- W$_{5}$Mo$_{3}$ (#6): DFT (PBEsol) volume of the unit cell 126.5 Å³, number of formula units Z 1
- gray selenium: RPBE (remark: it relaxed far from the starting structure) cell volume V 162.8 Å³, number of atoms in the cell 3